According to r2SCAN with HSE06 band edges, interstitial O in Ca2V2O7 [C2/m] has a zero-phonon line for electron capture in charge state -1 of 1.80 eV, a lattice relaxation energy for electron capture by the -1 charge state of 1.23 eV, a mean energy of the phonons coupled to electron capture by a center of charge -1 of 67 meV, a lower-bound estimate of the Huang–Rhys parameter S for electron trapping in charge state -1 of 18.4 and a classical electron capture barrier ΔEb (initial charge -1) of 0.07 eV.
According to r2SCAN with HSE06 band edges, Pr on the Cu site in cubic Cu6TaNbSe8 [F-43m] (remark: further charges may be stable) has a zero-phonon line for electron capture in charge state +2 of 1.56 eV, a lattice relaxation energy for electron capture by the +2 charge state of 0.18 eV, a mean energy of the phonons coupled to electron capture by a center of charge +2 of 21 meV, a lower-bound estimate of the Huang–Rhys parameter S for electron trapping in charge state +2 of 8.4, a classical electron capture barrier ΔEb (initial charge +2) of 2.67 eV and a peak photon energy emitted if electron capture by the +2 charge state is radiative of 1.38 eV.
At the r2SCAN with HSE06 band edges level, Fe on the In site in rhombohedral Bi3InO6 [R-3] (Wyck. 3a, frac. coords. 0 0 0) (remark: further charges may be stable) shows a zero-phonon line for electron capture in charge state +1 of 2.39 eV.
According to r2SCAN+rVV10 with HSE06 band edges, B on the Si site in pyrophyllite dehydroxylate (Al2Si4O11) (crystallographic site 2i, (x, y, z) = (0.23, 0.51, 0.7)) (remark: further charges may be stable) has a zero-phonon line for electron capture in charge state 0 of 4.00 eV, a lattice relaxation energy for electron capture by the 0 charge state of 1.26 eV, a mean energy of the phonons coupled to electron capture by a center of charge 0 of 81 meV, a lower-bound estimate of the Huang–Rhys parameter S for electron trapping in charge state 0 of 15.6, a classical electron capture barrier ΔEb (initial charge 0) of 1.48 eV and a peak photon energy emitted if electron capture by the 0 charge state is radiative of 2.74 eV.
According to r2SCAN with HSE06 band edges, interstitial S in trigonal ZnS [P3m1] has a ZPL energy for hole capture by the -2 charge state of 2.61 eV, a reorganization energy for hole capture by the q = -2 defect of 0.99 eV, an avg. phonon energy (h⁺ capture at q = -2) of 22 meV, a HR factor S, lower limit (h⁺ capture, charge state -2) of 44.7, a classical barrier height Eb for nonradiative h⁺ capture at q = -2 of 0.67 eV and a free-to-bound emission peak (radiative hole capture, initial q = -2) of 1.62 eV.
According to r2SCAN with HSE06 band edges, Co on the Sb site in rhombohedral BaSb2B2O7 [R32] has a ZPL energy for hole capture by the -1 charge state of 2.17 eV, a reorganization energy for hole capture by the q = -1 defect of 0.91 eV, an avg. phonon energy (h⁺ capture at q = -1) of 87 meV, a classical barrier height Eb for nonradiative h⁺ capture at q = -1 of 0.44 eV, a free-to-bound emission peak (radiative hole capture, initial q = -1) of 1.26 eV and an emission bandwidth at 300 K for hole capture by a center of charge -1 of 0.68 eV.
At the r2SCAN with HSE06 band edges level, C on N's site in Sr2CrN3 [P-1] (site 2i at 0.31 0.92 0.49) shows a ZPL energy for hole capture by the -1 charge state of 1.34 eV, a reorganization energy for hole capture by the q = -1 defect of 0.36 eV, an avg. phonon energy (h⁺ capture at q = -1) of 72 meV, a HR factor S, lower limit (h⁺ capture, charge state -1) of 5.0, a classical barrier height Eb for nonradiative h⁺ capture at q = -1 of 0.68 eV and a free-to-bound emission peak (radiative hole capture, initial q = -1) of 0.98 eV.
According to r2SCAN with HSE06 band edges, N on the O site in wolframite-type InVO4 [P2/c] (Wyckoff position 4g (0.25, 0.12, 0.61)) has a zero-phonon line for electron capture in charge state 0 of 1.59 eV, a lattice relaxation energy for electron capture by the 0 charge state of 0.95 eV, a mean energy of the phonons coupled to electron capture by a center of charge 0 of 62 meV, a lower-bound estimate of the Huang–Rhys parameter S for electron trapping in charge state 0 of 15.4, a classical electron capture barrier ΔEb (initial charge 0) of 0.11 eV and a peak photon energy emitted if electron capture by the 0 charge state is radiative of 0.64 eV.
According to r2SCAN with HSE06 band edges, Cr on the Ga site in chalcopyrite Ga2AsP has a zero-phonon line for electron capture in charge state 0 of 1.04 eV, a lattice relaxation energy for electron capture by the 0 charge state of 0.19 eV, a mean energy of the phonons coupled to electron capture by a center of charge 0 of 24 meV, a lower-bound estimate of the Huang–Rhys parameter S for electron trapping in charge state 0 of 7.9, a classical electron capture barrier ΔEb (initial charge 0) of 0.94 eV and a peak photon energy emitted if electron capture by the 0 charge state is radiative of 0.85 eV.
At the r2SCAN with HSE06 band edges level, a N monovacancy in tetragonal CdGeN2 [I-42d] shows a zero-phonon line for electron capture in charge state +2 of 1.51 eV, a lattice relaxation energy for electron capture by the +2 charge state of 0.50 eV, a mean energy of the phonons coupled to electron capture by a center of charge +2 of 38 meV, a lower-bound estimate of the Huang–Rhys parameter S for electron trapping in charge state +2 of 13.0, a classical electron capture barrier ΔEb (initial charge +2) of 0.52 eV and a peak photon energy emitted if electron capture by the +2 charge state is radiative of 1.02 eV.
At the r2SCAN with HSE06 band edges level, Al on C's site in Cs2PtC2 [P-3m1] shows a ZPL energy for hole capture by the -1 charge state of 1.33 eV, a reorganization energy for hole capture by the q = -1 defect of 0.35 eV, an avg. phonon energy (h⁺ capture at q = -1) of 22 meV, a HR factor S, lower limit (h⁺ capture, charge state -1) of 15.9, a classical barrier height Eb for nonradiative h⁺ capture at q = -1 of 0.70 eV and a free-to-bound emission peak (radiative hole capture, initial q = -1) of 0.98 eV.
According to r2SCAN with HSE06 band edges, Ru in an interstitial position in rhombohedral BaTiO3 (remark: further charges may be stable) has a zero-phonon line for electron capture in charge state +3 of 2.05 eV.
At the DD-RSH-CAM level, Al on the Ti site in rutile (TiO2) shows a zero-phonon line for electron capture in charge state 0 of 3.07 eV, a lattice relaxation energy for electron capture by the 0 charge state of 1.57 eV, a mean energy of the phonons coupled to electron capture by a center of charge 0 of 60 meV, a lower-bound estimate of the Huang–Rhys parameter S for electron trapping in charge state 0 of 26.1, a classical electron capture barrier ΔEb (initial charge 0) of 0.36 eV and a peak photon energy emitted if electron capture by the 0 charge state is radiative of 1.50 eV.
At the r2SCAN with HSE06 band edges level, N on the O site in thortveitite-type Y2Si2O7 (2c site (0, 0, 0.5)) shows a zero-phonon line for electron capture in charge state 0 of 3.77 eV, a lattice relaxation energy for electron capture by the 0 charge state of 1.16 eV, a mean energy of the phonons coupled to electron capture by a center of charge 0 of 83 meV, a lower-bound estimate of the Huang–Rhys parameter S for electron trapping in charge state 0 of 14.0 and a peak photon energy emitted if electron capture by the 0 charge state is radiative of 2.61 eV.
At the r2SCAN with HSE06 band edges level, La vacancy in La4Al2O9 [P21/c] (site 4e at 0.17 0.63 0.57) (remark: further charges may be stable) shows a zero-phonon line for electron capture in charge state 0 of 3.89 eV, a lattice relaxation energy for electron capture by the 0 charge state of 1.48 eV, a peak photon energy emitted if electron capture by the 0 charge state is radiative of 2.41 eV and a PL FWHM (300 K, electron capture, initial charge 0) of 0.86 eV.
According to HSE06 hybrid DFT, Cl on the S site in 2H-WS2 [P63/mmc] has a ZPL energy for hole capture by the 0 charge state of 1.11 eV, a reorganization energy for hole capture by the q = 0 defect of 0.42 eV, an avg. phonon energy (h⁺ capture at q = 0) of 23 meV, a HR factor S, lower limit (h⁺ capture, charge state 0) of 17.9, a classical barrier height Eb for nonradiative h⁺ capture at q = 0 of 0.28 eV and a free-to-bound emission peak (radiative hole capture, initial q = 0) of 0.68 eV.